We ran HSE06 on Ba3Pt4Sb4 [Immm] and found that its computed Eg (with SOC) is 0.00 eV.

When an arsenic monovacancy in PtSi3As2 [#1] (1a (0.94, 0.56, 0.59)) is calculated with r²SCAN with HSE06 band edges (remark: further charges may be stable), the trap level Et − Ev (0/-) is 0.40 eV and the trap depth Ec − Et (0/-) is 0.36 eV.